Computed values

Within DFT-PBEsol, Ta₆CN₂ (space group P312, #149) is found to have a unit cell volume of 119.0 Å³ and a number of atoms in the cell of 9.
HfCs₁₂SiTe₂F₁₆ (space group Cmmm, #65) was studied in r2SCAN+rVV10, where its conventional cell volume equals 1662 Å³ and its number of formula units Z equals 2.
Within PET-MAD-S 1.6 (machine-learned potential), GaInNAs (space group R3m, #160) is found to have a volume of the unit cell (hexagonal axes, 12 atoms) of 228.2 Å³.
Within DFT-r2SCAN, CaMg2Be6Al3N9 (space group P63) is found to have a conventional cell volume (Z = 2) of 370.9 Å³.